Simulation summary

We ran r2SCAN+rVV10 on orthorhombic HfRb₂S₄ (space group Pbca, orthorhombic) and found that its shortest S–S bond length is 2.11 Å, its first-neighbor distance r(Hf–S) is 2.47 Å and its first-neighbor distance r(Rb–S) is 3.16 Å.